First-principles data

According to r²SCAN, Si3 Sn1 in Pmmn, #59 has a cell volume of 187.0 Å³ and a number of formula units Z of 2.

According to r²SCAN, Nb1 O6 V2 in P-31m, #162 has a unit cell volume of 92.43 Å³, a number of atoms in the cell of 9 and a volume per atom of 10.27 Å³.

At the HSEsol+SOC level, tetragonal scheelite BiVO4 in I41/a shows a cell volume of 296.0 Å³, a number of formula units Z of 4 and a volume per atom of 12.33 Å³.

According to HSEsol, Ga6 Mg5 O14 in P-1, #2 has a volume of the unit cell of 488.0 Å³, a number of atoms in the cell of 50 and a volume per atom of 9.760 Å³.

According to r2SCAN+rVV10, Ba3 La1 Se4 in Cmmm, #65 has a cell volume of 536.5 Å³ and a number of formula units Z of 2.

According to r2SCAN+rVV10, BiAlB2S6 in P1 has a unit cell volume of 239.0 Å³ and a number of formula units Z of 1.

At the r2SCAN+rVV10 level, C13H14ClN in P21, #4 shows a volume of the conventional unit cell (58 atoms) of 568.4 Å³ and a volume per atom of 9.800 Å³.

At the r²SCAN level, Y3ScSi3 in P63/mcm shows a cell volume V of 369.5 Å³ and a number of formula units Z of 2.